[r2SCAN shifted to the HSE06 gap with spin–orbit coupling] C₁₆H₂₂O₁₀Pb₂ (space group P1̄): zero-frequency electronic refractive index = 1.73, high-frequency relative permittivity = 3.00, refractive index at a wavelength of 589 nm = 1.77, birefringence Δn at long wavelengths = 0.142, Δn(589 nm) = 0.155, Vd = 28
[r2SCAN+U shifted to the HSE06 gap] FeTlP₃O₉ (space group P1): zero-frequency electronic refractive index = 1.62, high-frequency relative permittivity = 2.63, refractive index at a wavelength of 589 nm = 1.64, birefringence Δn at long wavelengths = 0.005, Δn(589 nm) = 0.005, Vd = 48
[r2SCAN shifted to the HSE06 gap] Cd₂Ag₂KF₇ (space group Imm2): zero-frequency electronic refractive index = 1.57, high-frequency relative permittivity = 2.46, refractive index at a wavelength of 589 nm = 1.59, birefringence Δn at long wavelengths = 0.034, Δn(589 nm) = 0.043, Vd = 34
[r2SCAN+rVV10 shifted to the HSE06 gap] C₁₀H₂I₂O₂S₂ (space group P2₁/c): zero-frequency electronic refractive index = 2.13, high-frequency relative permittivity = 4.55, refractive index at a wavelength of 589 nm = 2.47, birefringence Δn at long wavelengths = 0.417, Δn(589 nm) = 0.695, direct optical absorption onset E_onset at 1 μm⁻¹ = 1.75 eV
[r2SCAN+rVV10 shifted to the HSE06 gap] C₁₅H₈N₂OS (space group P2₁): zero-frequency electronic refractive index = 1.96, high-frequency relative permittivity = 3.83, refractive index at a wavelength of 589 nm = 2.09, birefringence Δn at long wavelengths = 0.532, Δn(589 nm) = 0.657, Vd = 6.8
[r2SCAN+rVV10 shifted to the HSE06 gap] C8H9Cl2NO4 (space group P-1): zero-frequency electronic refractive index = 1.84, high-frequency relative permittivity = 3.40, refractive index at a wavelength of 589 nm = 2.02, birefringence Δn at long wavelengths = 0.518, Δn(589 nm) = 0.664, direct optical absorption onset E_onset at 1 μm⁻¹ = 2.31 eV
[r2SCAN shifted to the HSE06 gap] TiHfBa₂O₆ (space group P4mm): zero-frequency electronic refractive index = 2.10, high-frequency relative permittivity = 4.41, refractive index at a wavelength of 589 nm = 2.15, birefringence Δn at long wavelengths = 0.019, Δn(589 nm) = 0.025, Vd = 31
[r2SCAN shifted to the HSE06 gap] DyYO₂CN₂ (space group P3m1): zero-frequency electronic refractive index = 1.95, high-frequency relative permittivity = 3.79, refractive index at a wavelength of 589 nm = 1.98, birefringence Δn at long wavelengths = 0.321, Δn(589 nm) = 0.350, Vd = 38
[r2SCAN+U shifted to the HSE06 gap] MnZnO₃ (space group Pnma): zero-frequency electronic refractive index = 2.67, high-frequency relative permittivity = 7.12, refractive index at a wavelength of 589 nm = 2.97, birefringence Δn at long wavelengths = 0.064, Δn(589 nm) = 0.125, direct optical absorption onset E_onset at 1 μm⁻¹ = 2.48 eV
[r2SCAN+rVV10 shifted to the HSE06 gap] C6H14F4N2O2Zr (space group P-1): zero-frequency electronic refractive index = 1.60, high-frequency relative permittivity = 2.54, refractive index at a wavelength of 589 nm = 1.61, birefringence Δn at long wavelengths = 0.069, Δn(589 nm) = 0.078, Vd = 50
[r2SCAN+rVV10 shifted to the HSE06 gap] C₈H₁₆MnN₆O₈ (space group P2₁/c): zero-frequency electronic refractive index = 1.63, high-frequency relative permittivity = 2.66, refractive index at a wavelength of 589 nm = 1.66, birefringence Δn at long wavelengths = 0.329, Δn(589 nm) = 0.355, Vd = 37
[r2SCAN shifted to the HSE06 gap] ZrBaN₂ (space group P4/nmm): zero-frequency electronic refractive index = 2.53, high-frequency relative permittivity = 6.41, refractive index at a wavelength of 589 nm = 2.90, birefringence Δn at long wavelengths = 0.149, Δn(589 nm) = 0.114, direct optical absorption onset E_onset at 1 μm⁻¹ = 2.07 eV